r²SCAN gives LiSi2N3 (space group Cmc21) (at 600 K) a cubic anharmonicity of the forces at classical thermal amplitudes as a percentage of the harmonic term of 16, a percentage share of four-phonon interactions in the scattering of heat-conducting phonons of 12 and a Wigner coherence term as a percentage of total κL of 3.
r²SCAN+U predicts that MgVC₂O₆ (space group R-3) (at T = 600 K) has a cubic anharmonicity of the forces at classical thermal amplitudes as a percentage of the harmonic term of 17, a percentage share of four-phonon interactions in the scattering of heat-conducting phonons of 17 and a Wigner coherence term as a percentage of total κL of 6.
r²SCAN gives IrAsTe (space group P2₁3) (at T = 300 K) a cubic anharmonicity of the forces at classical thermal amplitudes as a percentage of the harmonic term of 11, a percentage share of four-phonon interactions in the scattering of heat-conducting phonons of 2 and a Wigner coherence term as a percentage of total κL of 0.00.
r²SCAN+U gives PtNiO₄ (space group Cmmm) (at T = 300 K) a cubic anharmonicity of the forces at classical thermal amplitudes as a percentage of the harmonic term of 13, a percentage share of four-phonon interactions in the scattering of heat-conducting phonons of 10 and a Wigner coherence term as a percentage of total κL of 0.00.
r²SCAN+rVV10 gives ScCuTe₂ (space group R3m) (at T = 300 K) a cubic anharmonicity of the forces at classical thermal amplitudes as a percentage of the harmonic term of 22, a percentage share of four-phonon interactions in the scattering of heat-conducting phonons of 10 and a Wigner coherence term as a percentage of total κL of 1.
r²SCAN+rVV10 predicts that Cu₃CsS₂ (space group P-3m1) (at T = 300 K) has a cubic anharmonicity of the forces at classical thermal amplitudes as a percentage of the harmonic term of 24, a percentage share of four-phonon interactions in the scattering of heat-conducting phonons of 15 and a Wigner coherence term as a percentage of total κL of 10.
r²SCAN+rVV10 predicts that HgBa₂S₃ (space group Pnma) (at T = 300 K) has a cubic anharmonicity of the forces at classical thermal amplitudes as a percentage of the harmonic term of 24, a percentage share of four-phonon interactions in the scattering of heat-conducting phonons of 7 and a Wigner coherence term as a percentage of total κL of 11.
r²SCAN+rVV10 gives PrKTe₂ (space group R-3m) (at T = 300 K) a cubic anharmonicity of the forces at classical thermal amplitudes as a percentage of the harmonic term of 23, a percentage share of four-phonon interactions in the scattering of heat-conducting phonons of 12 and a Wigner coherence term as a percentage of total κL of 2.
r²SCAN+rVV10 gives MnS2 (space group P-3m1) (at 300 K) a cubic anharmonicity of the forces at classical thermal amplitudes as a percentage of the harmonic term of 16, a percentage share of four-phonon interactions in the scattering of heat-conducting phonons of 10 and a Wigner coherence term as a percentage of total κL of 0.00.
r²SCAN gives Ti₄CaO₉ (space group P4/n) (at T = 300 K) a cubic anharmonicity of the forces at classical thermal amplitudes as a percentage of the harmonic term of 15, a percentage share of four-phonon interactions in the scattering of heat-conducting phonons of 5 and a Wigner coherence term as a percentage of total κL of 11.